{"compound": "CdTe", "method": "MACE-MPA-0+D3(BJ) (machine-learned potential)", "unit cell volume (8 atoms) [Å³]": 280.8}
{"compound": "Ti2Cd", "space_group": "I4/mmm, No. 139", "method": "HISS+SOC", "unit cell volume (6 atoms) [Å³]": 108.4}
{"compound": "Ba2TmBiO6", "space_group": "C2/m", "method": "GGA-PBE", "unit cell volume (Z = 2) [Å³]": 319.4}
{"compound": "CsNbMo2S6", "space_group": "P-6", "method": "r2SCAN+rVV10", "unit cell volume [Å³]": 1928, "number of atoms in the cell": 80}
{"compound": "ScCu24Al7", "space_group": "Fm-3m, No. 225", "method": "r²SCAN", "unit cell volume [Å³]": 1576, "number of atoms in the cell": 128}
{"compound": "CoFePtNi", "space_group": "P4mm, No. 99", "method": "MACE-MPA-0 (machine-learned potential)", "unit cell volume (4 atoms) [Å³]": 51.25, "volume per atom [Å³]": 12.81}
{"compound": "AgPdPb8", "space_group": "C222, No. 21", "method": "GGA-PBEsol", "unit cell volume (20 atoms) [Å³]": 548.4}
{"compound": "Gd3GaO", "space_group": "Pm-3m", "method": "r²SCAN", "remark": "not the ground state", "unit cell volume [Å³]": 108.1, "number of formula units Z": 1}
{"compound": "TiRh2Al", "space_group": "Fm-3m", "method": "rVV10", "unit cell volume [Å³]": 232.6, "number of atoms in the cell": 16, "volume per atom [Å³]": 14.54}
{"compound": "LuNbS4", "space_group": "C2/c, No. 15", "method": "r²SCAN", "unit cell volume (Z = 4) [Å³]": 503.7}
{"compound": "PbSi9", "space_group": "R3m, No. 160", "method": "GGA-PBE", "unit cell volume (hexagonal axes, Z = 3) [Å³]": 662.8}
{"compound": "Ba2SrS3", "space_group": "P-3m1", "method": "PET-MAD-S 1.6 (machine-learned potential)", "unit cell volume [Å³]": 187.2, "number of atoms in the cell": 6}
{"compound": "LaRhPdGe2", "space_group": "P4/nmm, No. 129", "method": "r²SCAN", "unit cell volume (10 atoms) [Å³]": 189.9, "volume per atom [Å³]": 18.99}
{"compound": "Ti3GaO", "space_group": "Cmcm", "method": "r²SCAN", "unit cell volume [Å³]": 269.6, "number of formula units Z": 4, "volume per atom [Å³]": 13.48}
{"compound": "Na3SmDy2S6", "space_group": "C2/m", "method": "r²SCAN", "unit cell volume (24 atoms) [Å³]": 550.8}
{"compound": "Y4NiCr3O12", "space_group": "P-1", "method": "r2SCAN+U", "unit cell volume [Å³]": 218.8, "number of formula units Z": 1, "volume per atom [Å³]": 10.94}
{"compound": "In3GaPSb3", "space_group": "R3m, No. 160", "method": "r²SCAN", "unit cell volume (hexagonal axes) [Å³]": 748.3, "number of formula units Z": 3}
{"compound": "Sr3Fe2TeO9", "space_group": "C2/m", "method": "r²SCAN", "unit cell volume [Å³]": 739.8, "number of formula units Z": 4}
{"compound": "Cs2K2ZnBiP", "space_group": "R3m, No. 160", "method": "r²SCAN", "unit cell volume (hexagonal axes, 21 atoms) [Å³]": 925.7, "volume per atom [Å³]": 44.08}
{"compound": "InAl2P2Sb", "space_group": "Cm, No. 8", "method": "PET-OMat-S (machine-learned potential)", "unit cell volume (24 atoms) [Å³]": 610.2}
{"compound": "MgHgZnCdS4", "space_group": "Pm, No. 6", "method": "r²SCAN", "unit cell volume [Å³]": 372.5, "number of atoms in the cell": 16}
{"compound": "TaW2Mo2C5", "space_group": "P3m1", "method": "GGA-PBE", "unit cell volume (10 atoms) [Å³]": 106.7}
{"compound": "BaCaAu2Bi2", "space_group": "P-3m1, No. 164", "method": "B1WC", "unit cell volume [Å³]": 172.0, "number of formula units Z": 1, "volume per atom [Å³]": 28.66}
{"compound": "B1 PbS", "method": "PET-OMat-S (machine-learned potential)", "unit cell volume (8 atoms) [Å³]": 216.4, "volume per atom [Å³]": 27.05}